Calculated properties

| crystal | symmetry | case | functional | result | measured |
|---|---|---|---|---|---|
| Ag2GeHgS2Te2 | C2 | - | r2SCAN+rVV10 | isochoric heat capacity (50 K) 93.6 J/(mol K); isochoric heat capacity (100 K) 143.2 J/(mol K); isochoric heat capacity (200 K) 179.2 J/(mol K); isochoric heat capacity (298 K) 189.6 J/(mol K); isochoric heat capacity (600 K) 196.8 J/(mol K); isochoric heat capacity (1000 K) 198.4 J/(mol K) | - |
| F2FeO4PSr | P21/c | - | r2SCAN+U | isochoric heat capacity (50 K) 29.7 J/(mol K); isochoric heat capacity (100 K) 74.7 J/(mol K); isochoric heat capacity (200 K) 133.2 J/(mol K); isochoric heat capacity (298 K) 163.8 J/(mol K); isochoric heat capacity (600 K) 201.6 J/(mol K); isochoric heat capacity (1000 K) 215.1 J/(mol K) | - |
| defect chalcopyrite Ga2HgS4 | - | element: Hg | r2SCAN, harmonic, at constant volume | harmonic heat capacity at 298 K by r2SCAN 157.5 J/(mol K) | - |
| GaMn6Si3Sn2 | Cmmm | under 4 GPa pressure | PBEsol+DMFT | electronic heat capacity coefficient γ 76.82 mJ/(mol K²) | - |
| AgBaS6Sn2 | C2/c | - | r2SCAN+rVV10 | energy above hull 105 meV/atom; cohesive energy 3.85 eV/atom; states at Fermi level 0.32 per eV per atom; unenhanced Sommerfeld coefficient 7.5 mJ/(mol K²); density 4.34 g/cm³; formation energy with spin-orbit coupling -0.765 eV/atom | - |
| Cr2N6Sr5 | C2/c | - | r2SCAN | isochoric heat capacity (50 K) 62 J/(mol K); isochoric heat capacity (100 K) 138 J/(mol K); isochoric heat capacity (200 K) 224 J/(mol K); isochoric heat capacity (298 K) 265 J/(mol K); isochoric heat capacity (600 K) 307 J/(mol K); isochoric heat capacity (1000 K) 317 J/(mol K) | - |
| O3Tc | Pm-3m | - | r2SCAN | energy above hull 14 meV/atom; cohesive energy 5.14 eV/atom; states at Fermi level 0.24 per eV per atom; unenhanced Sommerfeld coefficient 2.24 mJ/(mol K²); density 4.66 g/cm³ | - |
| As2CeCsCu2 | P-3m1 | - | r2SCAN | energy above hull 0.0 meV/atom; cohesive energy 3.81 eV/atom; states at Fermi level 0.18 per eV per atom; unenhanced Sommerfeld coefficient 2.52 mJ/(mol K²); density 6.13 g/cm³ | - |
| α-Sn | Fd-3m | - | PBEsol | heat capacity at constant pressure at 300 K 24.24 J/(mol K); entropy at 298.15 K 44.13 J/(mol K) | heat capacity 25.8 J/(mol K) (grey, 298 K), standard entropy 44.14 J/(mol K) (grey, 298 K) |
| double perovskite CoLa2O6Pt | - | - | r2SCAN+U | vibrational entropy (50 K) 18 J/(mol K); vibrational entropy (100 K) 62 J/(mol K); vibrational entropy (200 K) 153 J/(mol K); vibrational entropy (298 K) 227 J/(mol K); vibrational entropy (600 K) 382 J/(mol K); vibrational entropy (1000 K) 505 J/(mol K) | - |
| In5Ni2Zr | I4/mmm | biaxial ε_∥ = +0.5%, (001) plane | PBEsol+DMFT | electronic heat capacity coefficient γ 8.248 mJ/(mol K²) | - |
| Li2Pt | P6/mmm | - | r2SCAN | energy above hull 0.0 meV/atom; cohesive energy 3.50 eV/atom; states at Fermi level 0.22 per eV per atom; unenhanced Sommerfeld coefficient 1.56 mJ/(mol K²); density 8.68 g/cm³; formation energy with spin-orbit coupling -0.531 eV/atom | - |